Q: What does r²SCAN give for W2Co21B6 (Fm-3m)?
A: The ħω_p is 2.44 eV, the square root of the mean-square Fermi velocity is 1.69 ×10⁵ m/s, the interconnect figure of merit ρλ is 18.5 ×10⁻¹⁶ Ω m² and the transport spin polarisation is 57 %.

Task: estimate the r²SCAN result for Ba2RhPt3Sn4 (P-4m2).
Answer: ħω_p 4.03 eV, square root of the mean-square Fermi velocity 5.43 ×10⁵ m/s, interconnect figure of merit ρλ 17.1 ×10⁻¹⁶ Ω m², lowest Drude plasma frequency 2.49 eV, maximum Drude plasma frequency 4.61 eV and ρ × λ (best axis) 12.9 ×10⁻¹⁶ Ω m²

Task: estimate the r²SCAN result for Al2USi (P4/mmm).
Answer: ħω_p 4.80 eV, square root of the mean-square Fermi velocity 5.54 ×10⁵ m/s, interconnect figure of merit ρλ 13.2 ×10⁻¹⁶ Ω m², lowest Drude plasma frequency 4.35 eV, maximum Drude plasma frequency 5.01 eV and ρ × λ (best axis) 12.6 ×10⁻¹⁶ Ω m²

Task: estimate the r2SCAN+rVV10 result for RuSrP (P4/nmm).
Answer: ħω_p 2.78 eV, square root of the mean-square Fermi velocity 3.51 ×10⁵ m/s, interconnect figure of merit ρλ 24.3 ×10⁻¹⁶ Ω m², lowest Drude plasma frequency 2.10 eV, maximum Drude plasma frequency 3.06 eV and ρ × λ (best axis) 20.4 ×10⁻¹⁶ Ω m²

Q: What does r²SCAN give for CrAl2 (Pnma)?
A: The ħω_p is 3.52 eV, the square root of the mean-square Fermi velocity is 4.00 ×10⁵ m/s, the interconnect figure of merit ρλ is 17.0 ×10⁻¹⁶ Ω m², the lowest Drude plasma frequency is 2.07 eV, the maximum Drude plasma frequency is 4.20 eV and the ρ × λ (best axis) is 12.9 ×10⁻¹⁶ Ω m².

Q: What does r²SCAN give for NbSiAs (P4/nmm)?
A: The ħω_p is 2.13 eV, the square root of the mean-square Fermi velocity is 4.13 ×10⁵ m/s, the interconnect figure of merit ρλ is 49.5 ×10⁻¹⁶ Ω m², the lowest Drude plasma frequency is 1.99 eV, the maximum Drude plasma frequency is 2.19 eV and the ρ × λ (best axis) is 46.2 ×10⁻¹⁶ Ω m².

Task: estimate the r²SCAN result for Sn3AlCa4 (I4/mcm).
Answer: ħω_p 2.43 eV, square root of the mean-square Fermi velocity 7.47 ×10⁵ m/s, interconnect figure of merit ρλ 71.6 ×10⁻¹⁶ Ω m², lowest Drude plasma frequency 1.24 eV, maximum Drude plasma frequency 3.82 eV and ρ × λ (best axis) 36.6 ×10⁻¹⁶ Ω m²

Q: What does r²SCAN give for Au9Cu2Ba (I4_1/amd)?
A: The ħω_p is 4.32 eV, the square root of the mean-square Fermi velocity is 6.86 ×10⁵ m/s, the interconnect figure of merit ρλ is 19.3 ×10⁻¹⁶ Ω m², the lowest Drude plasma frequency is 4.04 eV, the maximum Drude plasma frequency is 4.82 eV and the ρ × λ (best axis) is 15.8 ×10⁻¹⁶ Ω m².

Task: estimate the r²SCAN result for Rh5Zn2GeB2 (P4/mbm).
Answer: ħω_p 2.81 eV, square root of the mean-square Fermi velocity 4.07 ×10⁵ m/s, interconnect figure of merit ρλ 29.6 ×10⁻¹⁶ Ω m², lowest Drude plasma frequency 2.42 eV, maximum Drude plasma frequency 3.47 eV and ρ × λ (best axis) 21.8 ×10⁻¹⁶ Ω m²

Q: What does r²SCAN give for Sc4AsSe3 (I4/mmm)?
A: The ħω_p is 4.57 eV, the square root of the mean-square Fermi velocity is 6.05 ×10⁵ m/s, the interconnect figure of merit ρλ is 14.9 ×10⁻¹⁶ Ω m², the lowest Drude plasma frequency is 2.69 eV, the maximum Drude plasma frequency is 5.27 eV and the ρ × λ (best axis) is 11.4 ×10⁻¹⁶ Ω m².

Q: What does r²SCAN give for CdAgMgY (F-43m)?
A: The ħω_p is 5.04 eV, the square root of the mean-square Fermi velocity is 6.87 ×10⁵ m/s and the interconnect figure of merit ρλ is 14.0 ×10⁻¹⁶ Ω m².

Task: estimate the r²SCAN result for Sn12InPd4 (Im-3).
Answer: ħω_p 3.30 eV, square root of the mean-square Fermi velocity 5.15 ×10⁵ m/s and interconnect figure of merit ρλ 25.3 ×10⁻¹⁶ Ω m²